Computed values

When monoclinic BiTaO₃Se (space group P2₁/m) is calculated with r2SCAN meta-GGA, the calculated density is 7.54 g/cm^3, the E_compound − E_competing phases is 89 meV per atom and the E_coh per atom is 5.57 eV/atom.